| Formula | Symmetry | Theory | Mean interatomic distance between silicon and its 8 nearest neighbouring atoms [Å] |
|---|---|---|---|
| Zr₂Sc₂SiGe₃As₄ | Fmm2 | r²SCAN | 2.766 |